First-principles data

1. IrMoHf2 (space group No. 225): r2SCAN meta-GGA Mo magnetic moment 0.14 μ_B, Ir magnetic moment 0.05 μ_B
2. La3FeAg (space group C2/m): r2SCAN meta-GGA Fe magnetic moment 2.46 μ_B